Calculated properties

MgBeSi2P4 (C2) was studied in r²SCAN+rVV10, where its conventional cell volume (32 atoms) equals 594.9 Å³.

the strontium platinum antimonide SrPtSb (P6$_{3}$/mmc, hexagonal) was studied in DFT (PBEsol), where its conventional cell volume (6 atoms) equals 158.5 Å³ and its volume per atom equals 26.42 Å³.

Within DFT (PBE), hcp platinum (P6$_{3}$/mmc, hexagonal) is found to have a conventional cell volume of 31.43 Å³, a number of atoms in the cell of 2 and a volume per atom of 15.71 Å³.

Within r²SCAN+U, NaMnCl4 (P21/c) is found to have a conventional cell volume of 289.2 Å³, a number of atoms in the cell of 12 and a volume per atom of 24.10 Å³.

NiMnO3 (P6322) was studied in DFT (r2SCAN), where its conventional cell volume equals 195.0 Å³ and its number of atoms in the cell equals 20.

Within TM, the sodium scandium bismuth oxide NaScBi$_{2}$O$_{6}$ (R3, rhombohedral) (remark: doubtful: the cell isn't fully relaxed) is found to have a conventional cell volume (hexagonal axes, Z = 3) of 423.7 Å³.

Hf$_{2}$O$_{2}$STe (P2$_{1}$, monoclinic) was studied in MACE-MPA-0 (machine-learned potential), where its conventional cell volume (Z = 2) equals 201.2 Å³.

the Hf-Ta-Mn compound Hf$_{2}$TaMn$_{3}$ (P6$_{3}$/mmc, hexagonal) was studied in DFT (r2SCAN), where its conventional cell volume equals 199.9 Å³ and its number of atoms in the cell equals 12.

the magnesium cadmium mercury telluride Mg$_{2}$Cd$_{2}$HgTe$_{5}$ (R3m, rhombohedral) was studied in DFT (PBEsol), where its conventional cell volume (hexagonal axes, 30 atoms) equals 1019 Å³.

the palladium nickel silicide PdNiSi$_{2}$ (Pmc2$_{1}$, orthorhombic) was studied in DFT (PBE), where its conventional cell volume equals 109.0 Å³, its number of atoms in the cell equals 8 and its volume per atom equals 13.63 Å³.

A15 Cr$_{3}$Pt was studied in r²SCAN-L, where its conventional cell volume (8 atoms) equals 100.1 Å³.

the indium aluminum oxide InAlO$_{3}$ (Cm, monoclinic) was studied in MACE-MPA-0 (machine-learned potential), where its conventional cell volume equals 235.9 Å³ and its number of atoms in the cell equals 20.

Within MACE-MPA-0 (machine-learned potential), Fe2MnPd3Ni2 (Pmmm) (remark: not the ground state) is found to have a conventional cell volume of 107.9 Å³ and a number of formula units Z of 1.

Within DFT (PBEsol), copper monoxide (CuO) (P4$_{2}$/mmc, tetragonal) is found to have a conventional cell volume (Z = 2) of 42.68 Å³.

Within DFT (r2SCAN), Ti$_{4}$C$_{2}$ON (R$\bar{3}$m, rhombohedral) is found to have a conventional cell volume (hexagonal axes) of 237.6 Å³ and a number of formula units Z of 3.

Within DFT (r2SCAN), the Y-Ti-Hf-Ir compound Y$_{2}$TiHf$_{3}$Ir$_{6}$ (Immm, orthorhombic) is found to have a conventional cell volume of 425.0 Å³, a number of atoms in the cell of 24 and a volume per atom of 17.71 Å³.